## LaPtSb (P6₃/mmc, hexagonal), type: half-Heusler
the RPA on a second structure type (on r²SCAN's orbitals) results
RPA relative energy of the half-Heusler phase: 35 meV per atom
magnitude of the RPA total-energy difference relative to the half-Heusler phase: 35 meV per atom